Calculated properties

* BFe6Ge2 (space group P-62m), (10-10) surface: DFT-r2SCAN WF 4.63 eV
* MnPdSi2Y, thin (100)-oriented layer, about 8 Å thick, with Fe for the outermost Mn: DFT (LDA) (remark: doubtful: the run may have ended in a false, metastable or unconverged electronic or spin state) WF 4.12 eV
* Mo3B (space group Cmcm), (011) surface: DFT-r2SCAN WF 4.57 eV
* Te2Y (space group P4/nmm), (112) surface: r²SCAN+rVV10 WF 4.02 eV
* GaPPt5 (space group P4/mmm), (100) surface, top layer Pt2Ga, then Pt3P: DFT-r2SCAN WF 4.65 eV
* Ge2SeTe, 2D sheet, two layers, parallel, Se over Ge: DFT (LDA) (remark: doubtful) WF 3.82 eV
* Te4Zr5 (space group I4/m), (120) surface: DFT-r2SCAN WF 3.53 eV
* LaZn2 (space group Imma), (011) surface: DFT-r2SCAN WF 2.72 eV
* BaCo4P4Sc (space group P4/mmm), (100) surface, top layer ScCo2P2, then BaCo2P2: DFT-r2SCAN WF 4.63 eV
* CeOs2B2 (space group Fddd), (001) surface, ending in Os over CeB2: DFT-r2SCAN WF 3.54 eV
* B4Ti3 (space group Immm), (011) surface, top layer Ti, then Ti and B: DFT-r2SCAN WF 3.74 eV
* Co2ZnSi (space group P4/mmm), (110) surface: DFT-r2SCAN WF 4.64 eV
* Ga2Mn2Se5, 2D sheet: rVV10 (remark: not the ground state) WF 4.24 eV
* Cu6P5Sr2 (space group I4/mmm), (101) surface, top layer Cu, then P, P, Cu and Sr: DFT-r2SCAN WF 3.96 eV
* C3Mo2Sc2 (space group C2/m), (001) surface: DFT-r2SCAN WF 3.99 eV
* SbSe2 (space group R-3m), 2D sheet, 1 layer: DFT (LDA) WF 5.39 eV
* Au7Ag2 (space group P-31m), (10-10) surface, 8.6 Å film: DFT-r2SCAN WF 4.67 eV
* BN4Zr5 (space group I4/m), (100) surface, top layer a half layer of ZrN, then ZrN, ZrN and ZrN: DFT-r2SCAN WF 2.23 eV
* Pt7Si2Y (space group I4/mmm), (114) surface: r²SCAN+rVV10 WF 4.84 eV
* GaMn3V2 (space group P-3m1), (11-20) surface: DFT-r2SCAN WF 4.55 eV
* Mo3N4Ta3 (space group P4mm), (101) surface, top layer TaMo, then 2 N: DFT-r2SCAN WF 4.56 eV
* Ba2NaO (space group Cmme), (021) surface: r²SCAN+rVV10 WF 2.46 eV
* Nb2S3Te, 2D sheet, -1.6% uniaxial strain along a shortest lattice vector: DFT-PBEsol (remark: doubtful) WF 5.74 eV
* orthorhombic YFeO3 (space group Pnma), (100) surface, 5.5 Å film: DFT-r2SCAN WF 4.03 eV